Formula, Symmetry, Case, Theory, Average surface energy of the two slab faces [J/m²], Mean surface stress (f_xx + f_yy)/2 (tension positive) [N/m]
(001) La2CuS4 surface, P2_1/c, "top layer S, then Cu and, on the other side, top layer S, then S and La", DFT-r2SCAN, 0.66, 0.5